Within DFT (r2SCAN), a monoclinic CuIn5Se4S4(11-1) slab in C2 (remark: may be polar) is found to have a surface energy of 0.48 J/m². Within DFT (r2SCAN), an orthorhombic Ag2S3(001) slab in Fdd2 is found to have a surface energy of 0.22 J/m². Within DFT (r2SCAN), a stannite Cu2CoSnSe4(001) slab (top layer a half layer of Cu, then 2 Se) is found to have a surface energy of 0.36 J/m². a hexagonal LiCuGe(11-22) slab in P-6m2 was studied in DFT (r2SCAN), where its surface energy equals 0.75 J/m². Within DFT (r2SCAN), an orthorhombic Nb4PtZn2(110) slab in Cmmm is found to have a surface energy of 2.25 J/m². a cubic ordered V3Ge0.5Si0.5(201) slab in Pm-3 was studied in DFT (r2SCAN), where its surface energy equals 2.56 J/m². The (100) surface of Sr3Fe2WO9 in C2/m (ending in O over O) was studied in r2SCAN+U, where its surface energy equals 1.10 J/m². a trigonal W12Te2Se11S11(11-26) slab in P31m was studied in r2SCAN+D4 (remark: may be polar), where its surface energy equals 1.23 J/m². Within DFT (r2SCAN), the (001) surface of FeCoB in Fmmm is found to have a surface energy of 3.16 J/m². Within r2SCAN+U, the (101) face of laihunite (Fe3Si2O8) (top layer O, then O and SiO2) is found to have a surface energy of 0.86 J/m². a tetragonal CaYPt4Si4(104) slab in P4mm was studied in DFT (r2SCAN), where its surface energy equals 1.35 J/m². Within DFT (r2SCAN), a monoclinic Sr2YNbO6(11-2) slab in P2_1/c is found to have a surface energy of 1.20 J/m².